[r2SCAN with HSE06 band edges] Mo₂YSbO₉ (C2/c), Zr_Y defect, atomic position 4e: 0, 0.67, 0.25 (remark: further charges may be stable): zero-phonon line for hole capture in charge state 0 = 3.00 eV, Franck–Condon shift for hole capture at charge 0 = 1.01 eV, mean phonon energy Eph for capture of a hole by the 0 charge state = 77 meV, lower bound on the Huang–Rhys factor S for hole capture in charge state 0 = 13.1, crossing-point barrier for nonradiative multiphonon hole capture by the center in charge state 0 = 0.97 eV, PL peak position for radiative hole capture by the 0 charge state = 1.99 eV
[r2SCAN with HSE06 band edges] ZnSnF6 (R-3), Sn on Zn's site (remark: further charges may be stable): zero-phonon line for hole capture in charge state 0 = 4.11 eV, Franck–Condon shift for hole capture at charge 0 = 1.65 eV, mean phonon energy Eph for capture of a hole by the 0 charge state = 53 meV, lower bound on the Huang–Rhys factor S for hole capture in charge state 0 = 31.2, crossing-point barrier for nonradiative multiphonon hole capture by the center in charge state 0 = 0.92 eV, PL peak position for radiative hole capture by the 0 charge state = 2.47 eV